First-principles data

| crystal | space group | method | computed DD-RSH-CAM direct–fundamental gap difference E_g,dir − E_g [eV] |
|---|---|---|---|
| strontium protactinium phosphide (Sr2PaP3) | Immm | DD-RSH-CAM with spin-orbit coupling | 0.38 |
| GaBeAsTe | R3m | DD-RSH-CAM with spin-orbit coupling | 0.00 |
| ordered CuGaTe1.5S0.5 | C2 | DD-RSH-CAM with spin-orbit coupling | 0.00 |
| ZrHf2GeO8 | I-42m | DD-RSH-CAM with spin-orbit coupling | 0.09 |
| C6H5O4N3 | P-1 | DD-RSH-CAM | 0.03 |
| Ta2Mo2O11 | R-3m | DD-RSH-CAM with spin-orbit coupling | 0.00 |
| ordered Hg0.5Zn0.5InGaSnAsP3 | P1 | DD-RSH-CAM with spin-orbit coupling | 0.00 |
| SiS (silicon(II) sulfide) | Cmc21 | DD-RSH-CAM | 0.12 |
| calcium gallium oxide (Ca5Ga6O14) | Cmc21 | DD-RSH-CAM with spin-orbit coupling | 0.00 |
| Al2MgSiN4 | Pmn21 | DD-RSH-CAM | 0.14 |
| β-NaFeO2-type lithium gallium diselenide | - | DD-RSH-CAM with spin-orbit coupling | 0.00 |
| Be5O2N2 | P63/mmc | DD-RSH-CAM | 0.54 |